Simulation summary

Li2MnSnS4 (Pna21) was studied in r2SCAN, where its Pugh ratio (K/G) equals 2.38, its vl equals 4.55 km/s, its speed of sound (transverse waves) equals 2.36 km/s, its average sound velocity equals 2.64 km/s, its θD equals 280 K and its κL,min equals 0.65 W/m-K. Within r2SCAN, Y3Mg3RhIrCu (No. 174) (remark: metallic, and in good metals electrons carry most of the heat) is found to have a Pugh ratio (K/G) of 2.60, a vl of 4.45 km/s, a speed of sound (transverse waves) of 2.25 km/s, an average sound velocity of 2.52 km/s, a θD of 273 K and a κL,min of 0.66 W/m-K. Within r2SCAN, WFeP8 (No. 163) (remark: metallic, and in good metals electrons carry most of the heat) is found to have a Pugh ratio (K/G) of 1.20, a vl of 7.76 km/s, a speed of sound (transverse waves) of 4.87 km/s, an average sound velocity of 5.37 km/s, a θD of 657 K and a κL,min of 1.6 W/m-K. Within r2SCAN+rVV10, potassium hexabromoselenate (K2SeBr6) (No. 225) is found to have a Pugh ratio (K/G) of 1.98, a vl of 2.88 km/s, a speed of sound (transverse waves) of 1.58 km/s, an average sound velocity of 1.76 km/s, a θD of 167 K and a κL,min of 0.34 W/m-K. Within r2SCAN+rVV10, La2AgBi (No. 123) (remark: metallic, and in good metals electrons carry most of the heat) is found to have a Pugh ratio (K/G) of 2.61, a vl of 3.22 km/s, a speed of sound (transverse waves) of 1.62 km/s, an average sound velocity of 1.82 km/s, a θD of 174 K and a κL,min of 0.37 W/m-K. Dy3NSe3 (No. 62) was studied in r2SCAN, where its Pugh ratio (K/G) equals 2.02, its vl equals 3.78 km/s, its speed of sound (transverse waves) equals 2.07 km/s, its average sound velocity equals 2.31 km/s, its θD equals 241 K and its κL,min equals 0.54 W/m-K. Within r2SCAN, Nd2Cu2Cd (No. 65) (remark: metallic, and in good metals electrons carry most of the heat) is found to have a Pugh ratio (K/G) of 3.40, a vl of 3.35 km/s, a speed of sound (transverse waves) of 1.54 km/s, an average sound velocity of 1.73 km/s, a θD of 182 K and a κL,min of 0.44 W/m-K. Within r2SCAN+rVV10, SrAg2BiSb (P4/nmm) (remark: metallic, and in good metals electrons carry most of the heat) is found to have a Pugh ratio (K/G) of 3.00, a vl of 3.25 km/s, a speed of sound (transverse waves) of 1.56 km/s, an average sound velocity of 1.76 km/s, a θD of 175 K and a κL,min of 0.40 W/m-K. Mg2In3Sn3 (No. 47) was studied in r2SCAN (remark: metallic, and in good metals electrons carry most of the heat), where its Pugh ratio (K/G) equals 5.40, its vl equals 3.07 km/s, its speed of sound (transverse waves) equals 1.18 km/s, its average sound velocity equals 1.34 km/s, its θD equals 137 K and its κL,min equals 0.35 W/m-K. Within r2SCAN, Sm2Mn3Sb4S12 (No. 2) is found to have a Pugh ratio (K/G) of 1.70, a vl of 4.05 km/s, a speed of sound (transverse waves) of 2.33 km/s, an average sound velocity of 2.58 km/s, a θD of 274 K and a κL,min of 0.61 W/m-K. Within r2SCAN, SmMn4Al8 (I4/mmm) (remark: metallic, and in good metals electrons carry most of the heat) is found to have a Pugh ratio (K/G) of 1.18, a vl of 6.50 km/s, a speed of sound (transverse waves) of 4.10 km/s, an average sound velocity of 4.51 km/s, a θD of 537 K and a κL,min of 1.3 W/m-K. Within r2SCAN+rVV10, C10H9CuN3O6PV (No. 2) is found to have a Pugh ratio (K/G) of 2.10, a vl of 3.60 km/s, a speed of sound (transverse waves) of 1.95 km/s, an average sound velocity of 2.17 km/s, a θD of 300 K and a κL,min of 0.90 W/m-K.